Ba2AlTaO6 [Fm-3m] by DFT (PBEsol) → unit cell volume (Z = 4) 500.2 Å³
trigonal Li2GeN2 [P-3m1] by HSE06 hybrid DFT → unit-cell volume (5 atoms) 42.15 Å³